Simulation summary

At the r2SCAN+U level, monoclinic Na₃Fe₂(PO₄)₃ (space group C2/c) shows a hole effective mass along b of 1.9 mₑ, an effective mass of holes at 9° to the a-axis of 2.1 mₑ and a m* of holes at 9° from the normal to (001) of 11 mₑ. According to r2SCAN meta-GGA, Ca₃MgGa (space group Pm3̄m) has an intensity reflection coefficient at 450 nm of 50 %, an intensity reflection coefficient at 550 nm of 51 %, an intensity reflection coefficient at 633 nm of 63 % and an intensity reflection coefficient at 650 nm of 67 %. According to r2SCAN meta-GGA, α-tungsten(VI) oxide (space group P4/ncc) (+1.5% uniaxial strain along [001], other dimensions held) has a median optical transition energy E_med of 5.206 eV, an elastic strain energy of 1.258 meV/atom and a uniaxial stress (+ tensile, − compressive) of 2.288 GPa. According to rev-vdW-DF2, Nb3Si5As (space group C2) has a density of states within about 0.2 eV of the Fermi energy of 0.318 states/eV per atom. According to r2SCAN meta-GGA, SrSc₂Mg₉ (space group R3̄m) has a modulus of rigidity (G) of 26.9 GPa, a modulus of elasticity of 65.7 GPa, a Poisson's ratio ν of 0.22, a ρ of 2.16 g/cm^3, a hydrostatic bulk modulus of 38.9 GPa and an elastic anisotropy (universal index) of 0.06. According to r2SCAN+rVV10, Ba₅S₄I (space group C2/m) has an enthalpy of formation of -2.28 eV per atom. According to r2SCAN meta-GGA, Ti₆Zn₂CN (space group Fm3̄m) has a net spin moment of 0.06 μB/atom. At the DD-r2SCANH level, Y2SSe2 (space group Immm) (-1.5% biaxial strain in the (100) plane) shows a calculated band-gap energy of 2.24 eV. At the r2SCAN+rVV10 level, Pt2TeSe3 (space group C2/m) shows a principal component of the electric field gradient at the tellurium site of -11.0 ×10²¹ V/m² and an EFG asymmetry parameter η at the Te site of 0.06. According to r2SCAN meta-GGA, Ba₃YSn₂O₉ (space group P3̄m1) has a μ_0M of 0.051 T and a spin polarization ratio at the Fermi level of -90 %. According to r2SCAN meta-GGA, Ta₂C deposited on GaN (0001̄) has an interface energy per unit area of -0.15 J/m^2. At the r2SCANh level, AlO(OH) (space group Pmn21) shows a C33 of 365 GPa, a C44 of 172 GPa and a C66 of 134 GPa. At the RPA+ on r2SCAN's orbitals level, C migration by the vacancy mechanism in BN (zinc-blende, on N's site, paired with a vacancy of N, charge 0) (remark: this method missed its lab check) shows an energy barrier for migration in three dimensions of 7.33 eV. According to r2SCAN meta-GGA, the (001) CaAl₂Se₂S₂ surface (space group Cccm) (terminated by half a plane of Ca, with Se beneath) has an outward relaxation of surface Ca atoms relative to the slab center of -0.74 Å. According to HSE06, on the structure from r2SCAN, of the electrons alone, at long wavelengths, zircon-type tantalum borate has a Δn (HSE06) of 0.017 and a HSE06 refractive index of 2.117. According to r2SCAN+rVV10, Ce₂SeCl₂F₂ (space group R3̄m) has an out-of-plane distance between a layer's outermost nuclei of 7.60 Å, a lattice strain on going from bulk to free-standing monolayer of 0.0 %, a d_interlayer (bulk) of 10.36 Å and a shortest interlayer contact distance d_min of 3.67 Å. According to HSE06 hybrid DFT, the (101̄0) Mg₃Y₃Cu₂Ga surface (space group P6̄2m) (6.4 Å film) has a density of states within about 0.2 eV of the Fermi energy of 0.771 states/eV per atom. At the HSE06 hybrid DFT level, NiPt₃Te₈ (space group C2/m) shows a maximum magnitude of the atomic-sphere moment μ(Ni) of 0.98 Bohr magnetons. At the r2SCAN+rVV10 level, Sb(SO4)2 (space group P-3m1) shows a mean Bader atomic volume of antimony of 11.4 Å³, a mean Bader atomic volume of sulfur of 3.5 Å³ and a mean Bader atomic volume of oxygen of 15.6 Å³. According to r2SCAN+rVV10 with HSE06 band edges, the Bi₂In₄S₉ (001)/cubic ZnS (100) heterojunction, coincidence cell 2 has a barrier height for holes going from Bi₂In₄S₉ to ZnS of -0.591 eV and a barrier height for electrons going from ZnS to Bi₂In₄S₉ of -1.69 eV. At the HSE06 hybrid DFT level, LiTiMoO₄ (space group Cmcm) shows a maximum magnitude of the atomic-sphere moment μ(Mo) of 1.66 Bohr magnetons. According to r2SCAN meta-GGA, beryllium phosphate (space group C2/c) has a mean atomic volume of 9.7 A^3/atom. According to DFT (PBEsol), Ca₃AgSn₂ (space group P4/mmm) has a density of states within about 0.2 eV of the Fermi energy of 0.479 states/eV per atom, a Drude plasma energy ħω_p averaged over directions of 5.142 eV, a free-carrier plasma energy in the ab plane of 5.895 eV, a Drude ħω_p (c-axis component) of 3.136 eV, a product of resistivity and electron mean free path, averaged over directions of 15.62 10⁻¹⁶ Ω m² and an in-plane ρλ product of 12.44 10⁻¹⁶ Ω m². At the r2SCAN+rVV10 level, C₁₂H₁₉N₃O₃ (space group P2₁) shows a N 2p orbital occupancy per atom of 4.1 and a barycentre of the filled part of the N 2p band referenced to the valence band edge E_v of -5.40 eV. According to r2SCAN meta-GGA, Bi₆ZnO₇(PO₄)₂ (space group C2) has a r²SCAN energy gap without spin-orbit interaction of 3.27 eV. According to r2SCAN+U, Cr(Se2O5)(HSeO3) (space group P21/c) has an electron DOS effective mass of 5.6 mₑ, a conduction band effective density of states N_c at room temperature of 3.4e+20 per cm³, a ΔE to next CB (same spin) of 0.10 eV, an effective hole mass of 14 mₑ, a m_dh* of 12 mₑ and a 300 K effective density of valence-band states N_V of 1e+21 per cm³. At the PET-OMat-S (machine-learned potential) level, Ga₂CrTeO₈ (space group Cmmm) shows a bulk modulus B_0 of 178 GPa. According to DD-RSH-CAM, an As-on-Ge substitution in germanium(IV) sulfide (space group P4₂/nmc) has a (+/0) defect level above the top of the valence band of 1.60 eV, a donor ionization energy (+/0) of 1.20 eV, an acceptor ionization energy (0/-) of 1.72 eV and a (0/-) defect level below the bottom of the conduction band of 1.09 eV. According to r2SCAN meta-GGA, CrRuRhGe (space group F4̄3m) has a largest sphere-integrated spin magnetisation of 2.95 Bohr magnetons. At the r2SCAN+rVV10 shifted to the HSE06 gap level, BaAg₂SiTeS₃ (space group Cm) shows a n(0) of 2.50, an ion-clamped dielectric constant of 6.27, a refractive index at a wavelength of 589 nm of 2.69, a Δn (long-wavelength limit) of 0.189, a Δn(589 nm) of 0.240 and a threshold energy for direct absorption of 1 per micrometer of 2.82 eV. At the r2SCAN meta-GGA level, Ba₃Al₂N₄ (space group Pnna) shows a c-axis hole effective mass of 1.1 mₑ, a hole effective mass along the a axis of 1.6 mₑ and a hole effective mass along b of 7.2 mₑ. At the r2SCAN+DMFT at 600 K with a fixed double counting, paramagnetic level, Mo3N2 (space group R-3m) shows a paramagnetic DMFT band gap of 0.0 eV, a DMFT mass renormalization of 1.12, a DMFT Sommerfeld coefficient per mole of formula units of 6.8 mJ/(mol K²), a maximum instantaneous local moment along a single axis (DMFT) of 1.72 Bohr magnetons and a DMFT long-time local moment along one axis in the paramagnetic state, maximum over sites of 0.09 Bohr magnetons.